Ta2O5 in Cmmm
functional: DFT (LDA)
unit cell volume (Z = 2): 189.7 Å³
volume per atom: 13.55 Å³

In₂ZnNi in No. 164
functional: PET-OMat-S (machine-learned potential)
unit cell volume: 80.22 Å³
number of formula units Z: 1